[r²SCAN + SOC] Sr2Zn2Sb2O in P6_3/mmc, No. 194, p-type conduction (remark: The undoped crystal's own electrons and holes change the coefficient by 10 μV/K or more up to 10¹⁸ per cm³ at 900 K, and the second set's often at heavier doping and lower temperature too. Those values hang on the gap, and on giving electrons and holes the same relaxation time. r2SCAN usually makes a gap too narrow. HSE06 gives these bands a gap of 0.94 eV): S at carrier concentration 1e+18 cm⁻³ and T = 300 K = 305 μV K⁻¹, S at carrier concentration 1e+19 cm⁻³ and T = 300 K = 134 μV K⁻¹, S at carrier concentration 1e+20 cm⁻³ and T = 300 K = 47 μV K⁻¹
[HSE06 + SOC] Ba3SrTa2O9 in P-3m1, No. 164, electrons in the conduction band: S at carrier concentration 1e+18 cm⁻³ and T = 300 K = -521 μV K⁻¹, S at carrier concentration 1e+19 cm⁻³ and T = 300 K = -331 μV K⁻¹, S at carrier concentration 1e+20 cm⁻³ and T = 300 K = -185 μV K⁻¹, S at carrier concentration 1e+21 cm⁻³ and T = 300 K = -83 μV K⁻¹
[r²SCAN + SOC] MgGeSe2 in P-3m1, No. 164, p-type conduction (remark: The undoped crystal's own electrons and holes change the coefficient by 10 μV/K or more up to 10¹⁸ per cm³ at 900 K, and the second set's often at heavier doping and lower temperature too. Those values hang on the gap, and on giving electrons and holes the same relaxation time. r2SCAN usually makes a gap too narrow. HSE06 gives these bands a gap of 1.33 eV): S at carrier concentration 1e+18 cm⁻³ and T = 300 K = 555 μV K⁻¹, S at carrier concentration 1e+19 cm⁻³ and T = 300 K = 358 μV K⁻¹, S at carrier concentration 1e+20 cm⁻³ and T = 300 K = 177 μV K⁻¹, S at carrier concentration 1e+21 cm⁻³ and T = 300 K = 42 μV K⁻¹
[r²SCAN + SOC] AgGa(SO4)2 in C2/m, No. 12, electrons in the conduction band: S at carrier concentration 1e+18 cm⁻³ and T = 300 K = -401 μV K⁻¹, S at carrier concentration 1e+19 cm⁻³ and T = 300 K = -210 μV K⁻¹, S at carrier concentration 1e+20 cm⁻³ and T = 300 K = -67 μV K⁻¹
[r²SCAN + SOC] HfZrTiNi2Pd2As4 in Pm, No. 6, p-type conduction (remark: The undoped crystal's own electrons and holes change the coefficient by 10 μV/K or more up to 10²⁰ per cm³ at 300 K, up to 10²¹ at 600 K and up to 10²¹ at 900 K, and the second set's often at heavier doping and lower temperature too. Those values, of which some even have their sign reversed, hang on the overlap, and on giving electrons and holes the same relaxation time. r2SCAN can close a real gap. HSE06 gives these bands no gap): S at carrier concentration 1e+18 cm⁻³ and T = 300 K = 0 μV K⁻¹, S at carrier concentration 1e+19 cm⁻³ and T = 300 K = 1 μV K⁻¹, S at carrier concentration 1e+20 cm⁻³ and T = 300 K = 13 μV K⁻¹, S at carrier concentration 1e+21 cm⁻³ and T = 300 K = 44 μV K⁻¹
[r²SCAN + SOC] SrTe2 in I4/mcm, No. 140, electrons in the conduction band (remark: The undoped crystal's own electrons and holes change the coefficient by 10 μV/K or more up to 10¹⁸ per cm³ at 600 K and up to 10¹⁹ at 900 K, and the second set's often at heavier doping and lower temperature too. Those values hang on the gap, and on giving electrons and holes the same relaxation time. r2SCAN usually makes a gap too narrow. HSE06 gives these bands a gap of 0.84 eV): S at carrier concentration 1e+18 cm⁻³ and T = 300 K = -605 μV K⁻¹, S at carrier concentration 1e+19 cm⁻³ and T = 300 K = -408 μV K⁻¹, S at carrier concentration 1e+20 cm⁻³ and T = 300 K = -223 μV K⁻¹, S at carrier concentration 1e+21 cm⁻³ and T = 300 K = -96 μV K⁻¹
[r²SCAN + SOC] Sc3IrC4 in C2/m, No. 12, p-type conduction (remark: The undoped crystal's own electrons and holes change the coefficient by 10 μV/K or more up to 10²¹ per cm³ at 300 K, up to 10²¹ at 600 K and up to 10²¹ at 900 K, and the second set's often at heavier doping and lower temperature too. Those values hang on the overlap, and on giving electrons and holes the same relaxation time. r2SCAN can close a real gap): S at carrier concentration 1e+18 cm⁻³ and T = 300 K = 26 μV K⁻¹, S at carrier concentration 1e+19 cm⁻³ and T = 300 K = 26 μV K⁻¹, S at carrier concentration 1e+20 cm⁻³ and T = 300 K = 27 μV K⁻¹, S at carrier concentration 1e+21 cm⁻³ and T = 300 K = 29 μV K⁻¹
[HSE06 + SOC] ZnAl10O16 in R3m, electrons: S at carrier concentration 1e+18 cm⁻³ and T = 300 K = -375 μV K⁻¹, S at carrier concentration 1e+19 cm⁻³ and T = 300 K = -187 μV K⁻¹, S at carrier concentration 1e+20 cm⁻³ and T = 300 K = -55 μV K⁻¹